Simulation summary

| Formula | Space group | Method | Result |
|---|---|---|---|
| Tl4CaPu3O12 | Im-3m | r2SCAN+U | 5f-projected electron count per Pu site in the occupied bands 4.7; occupied Pu 5f band center relative to the valence band maximum -2.15 eV; 2p-projected electron count per O site in the occupied bands 4.6; occupied O 2p band center relative to the valence band maximum -2.67 eV |
| Rb2PbInCl5 | Cmc2_1 | r2SCAN+rVV10 | 4p-projected electron count per Rb site in the occupied bands 6.0; occupied Rb 4p band center relative to the valence band maximum -10.83 eV; 6s-projected electron count per Pb site in the occupied bands 2.0; occupied Pb 6s band center relative to the valence band maximum -7.27 eV; 6p-projected electron count per Pb site in the occupied bands 1.3; 5s-projected electron count per In site in the occupied bands 1.8 |
| Ir6In5B2 | P-62m | DFT (r2SCAN) | 2p-projected electron count per B site in the occupied bands 2.5; boron 2p band centre (filled states only, Fermi level at zero) -4.83 eV |
| Pd2ZnSi | Cmcm | DFT (r2SCAN) | 4d-projected electron count per Pd site in the occupied bands 9.4; palladium 4d band centre (filled states only, Fermi level at zero) -4.01 eV; 3d-projected electron count per Zn site in the occupied bands 10; zinc 3d band centre (filled states only, Fermi level at zero) -7.70 eV; 3p-projected electron count per Si site in the occupied bands 2.9; silicon 3p band centre (filled states only, Fermi level at zero) -4.76 eV |
| Ti5Ta2Nb4 | C2/m | DFT (r2SCAN) | 3d-projected electron count per Ti site in the occupied bands 2.8; titanium 3d band centre (filled states only, Fermi level at zero) -1.14 eV; 5d-projected electron count per Ta site in the occupied bands 4.1; tantalum 5d band centre (filled states only, Fermi level at zero) -1.68 eV; 4d-projected electron count per Nb site in the occupied bands 4.4; niobium 4d band centre (filled states only, Fermi level at zero) -1.61 eV |
| AgClO4·H2O | Pbca | r2SCAN+rVV10 | 4d-projected electron count per Ag site in the occupied bands 9.9; occupied Ag 4d band center relative to the valence band maximum -0.86 eV; 1s-projected electron count per H site in the occupied bands 0.3; occupied H 1s band center relative to the valence band maximum -7.91 eV; 3p-projected electron count per Cl site in the occupied bands 1.4; occupied Cl 3p band center relative to the valence band maximum -8.63 eV |
| RaLa2Mn2O7 | I4/mmm | r2SCAN+U | 2p-projected electron count per O site in the occupied bands 5.0; oxygen 2p band centre (filled states only, Fermi level at zero) -3.66 eV |
| Ti2MnFePt2Ga2 | P-4m2 | DFT (r2SCAN) | 3d-projected electron count per Ti site in the occupied bands 2.9; titanium 3d band centre (filled states only, Fermi level at zero) -2.54 eV; 3d-projected electron count per Mn site in the occupied bands 5.7; manganese 3d band centre (filled states only, Fermi level at zero) -3.04 eV; 3d-projected electron count per Fe site in the occupied bands 6.9; iron 3d band centre (filled states only, Fermi level at zero) -2.03 eV |
| Sr2Zn4Ga3Si | P-4m2 | DFT (r2SCAN) | 3p-projected electron count per Si site in the occupied bands 3.5; silicon 3p band centre (filled states only, Fermi level at zero) -2.99 eV |
| Y4Ni3Si | Pmm2 | DFT (r2SCAN) | 4d-projected electron count per Y site in the occupied bands 2.1; yttrium 4d band centre (filled states only, Fermi level at zero) -1.97 eV; 3d-projected electron count per Ni site in the occupied bands 8.9; nickel 3d band centre (filled states only, Fermi level at zero) -1.91 eV; 3p-projected electron count per Si site in the occupied bands 3.2; silicon 3p band centre (filled states only, Fermi level at zero) -2.41 eV |
| LaIr4Se8 | R-3m | DFT (r2SCAN) | 5d-projected electron count per La site in the occupied bands 1.9; 4f-projected electron count per La site in the occupied bands 0.3; lanthanum 4f band centre (filled states only, Fermi level at zero) -1.65 eV; 5d-projected electron count per Ir site in the occupied bands 7.7; iridium 5d band centre (filled states only, Fermi level at zero) -2.61 eV; 4p-projected electron count per Se site in the occupied bands 4.3 |
| K4PaNp3S8 | R-3m | r2SCAN+rVV10 | 3p-projected electron count per K site in the occupied bands 6.0; potassium 3p band centre (filled states only, Fermi level at zero) -15.22 eV; 6d-projected electron count per Pa site in the occupied bands 2.4; 5f-projected electron count per Pa site in the occupied bands 1.8; protactinium 5f band centre (filled states only, Fermi level at zero) -1.40 eV; 6d-projected electron count per Np site in the occupied bands 2.0 |